Simulation summary

Task: estimate the PBEsol+D3 result for CIF3 in Cmc21 (+1.5% biaxial strain in the (010) plane).
Answer: E_strain 0.480 meV atom⁻¹ and direction-averaged in-plane stress σip (positive for tension) 0.234 GPa

Q: What does rVV10 give for BrCl in Cmcm (+1% biaxial strain in the (100) plane) (remark: doubtful: it relaxed to a cell whose proportions differ from the given one's by over 8%)?
A: The E_strain is 0.682 meV atom⁻¹ and the direction-averaged in-plane stress σip (positive for tension) is 0.400 GPa.